PBEsol predicts that Ru2RhNi2Ga5 (space group R-3m) (+0.5% uniaxial strain along [0001]) has a reflectance at 589 nm of 47.63 %, a refractive index at 589 nm of 2.868, an extinction coefficient at 589 nm of 2.635, a refractive index at 193 nm of 2.467 and an extinction coefficient at 193 nm of 2.455.